First-principles data

B2 TaRu [Pm-3m] (at 4.5 GPa) was studied in PBEsol+DMFT, where its Sommerfeld coefficient γ equals 9.438 mJ/(mol K²).